{"formula": "Rb3CuHg2Cl9", "sg": "C2/m", "xc": "r²SCAN+U+rVV10", "⟨q_Bader⟩(Rb) [e]": 0.88, "⟨q_Bader⟩(Cu) [e]": 1.01, "⟨q_Bader⟩(Hg) [e]": 0.95, "⟨q_Bader⟩(Cl) [e]": -0.62}
{"formula": "ordered CdSe0.75Te0.25", "sg": "Cm, no. 8", "xc": "DFT (PBEsol)", "cell volume per atom [Å^3/atom]": 29.7}
{"formula": "hafnium titanium oxide HfTi2O6", "sg": "P2_1/c, no. 14", "xc": "hybrid DFT (HSE06)", "cell volume per atom [Å^3/atom]": 11.4}
{"formula": "strontium magnesium germanide SrMgGe", "sg": "Pnma, no. 62", "case": "(0 0 1) facet, 12.7 Å thick film", "xc": "HISS", "E_vac − E_VBM [eV]": 2.39}